Crystal; Symmetry; Method; Cell volume (10 atoms) [Å³]; Volume per atom [Å³]
Ca₂Pt₂Al; Immm; DFT-r2SCAN; 212.8; 21.28